DFT results

Calculations on BaPbS2 in Pm, monoclinic with PBEsol yield a direction-averaged hole mass mh (harmonic mean) of 0.367 mₑ, a Hill shear modulus of 16.53 GPa, a VRH Young's modulus of 43.37 GPa, a νH of 0.312 and a polycrystalline longitudinal elastic wave velocity vl of 3.233 km s⁻¹.

Calculations on K3InF4 in Pmn2_1, orthorhombic with r²SCAN + spin-orbit coupling yield a r²SCAN bandgap including SOC of 3.59 eV.

Calculations on IrI2Br2 in C2/m, monoclinic with r²SCAN+rVV10 yield a D_calc of 5.84 g/cm³, a decomposition energy ΔEd (compound minus competing phases) of 104 meV atom⁻¹ and an E_coh of 2.85 eV atom⁻¹.

Calculations on V3Si on CdSe(0001) with r²SCAN with HSE06 band edges (remark: this method failed a lab check: a barrier's change between two contacts on one III–V crystal; this method failed a lab check: a barrier's change between two nitrides or other such compounds on Si or Ge) yield an n-type barrier height of -0.30 eV and a p-type barrier height of 1.72 eV.

Calculations on interstitial vanadium in V2WO8 in Cm, monoclinic (at the chemical potential limit most favorable to the defect) with r²SCAN with HSE06 band edges (remark: further charges may be stable) yield an energy of defect formation with the Fermi level at the gap centre of -3.15 eV.

With r²SCAN + spin-orbit coupling, we obtain for BaY2Te4 in Pnma, orthorhombic a VB spin splitting of 0.00 meV, a linear spin-splitting coefficient for holes of 0.00 eV Å, a spin-splitting energy ΔE (CB) of 0.00 meV and a spin-splitting parameter α of the conduction band of 0.00 eV Å.

With r2SCAN, we obtain for Ag4ZnAl7 in P-3m1, trigonal a DOS(EF) of 0.24 per eV per atom.

Calculations on K2Am2Ti3O10 in Fmm2 with r2SCAN yield a ΔHf of -3.11 eV atom⁻¹.

With r²SCAN+rVV10, we obtain for LaAgTe2 in P2_1/c, monoclinic a Pugh ratio (K/G) of 2.15, a longitudinal wave speed cL of 3.31 km s⁻¹, a S-wave velocity VS of 1.77 km s⁻¹, a Debye-averaged speed of sound of 1.98 km s⁻¹, a T_Debye of 190 K and a κph,min of 0.40 W m⁻¹ K⁻¹.

With r²SCAN+rVV10, we obtain for ThWB4 in Cmmm, orthorhombic a magnetic moment per atom of 0.00 μB/atom.

Calculations on CaLaPtAu in F-43m, cubic with r2SCAN yield a bare Drude plasma energy of 5.18 eV, a lowest bulk plasmon energy of 10.75 eV, an αs (opaque sample) of 43 %, a T_vis of a 10 nm film of 37 % and an average interband contribution to Im(ε) in the 800–2500 nm range of 18.

With PET-OMat-S (machine-learned potential), we obtain for CuAlSnSe4 in I-4 a lowest q = 0 optical phonon frequency ν_opt (minus sign if imaginary) of 63.37 cm^-1, a mean κ_lat (T = 300 K) of 3.987 W m⁻¹ K⁻¹, a lattice thermal conductivity κ⊥ (normal to c) at 300 K of 3.651 W m⁻¹ K⁻¹, a c-axis κ_lat at 300 K of 4.658 W m⁻¹ K⁻¹ and an average lattice thermal conductivity of the isotopically pure crystal at 300 K of 4.044 W m⁻¹ K⁻¹.